Simulation summary

* hexagonal Hf3Rh3Ge2Si (P-62m, no. 189): r2SCAN unit cell volume 144.1 Å³, number of atoms in the cell 9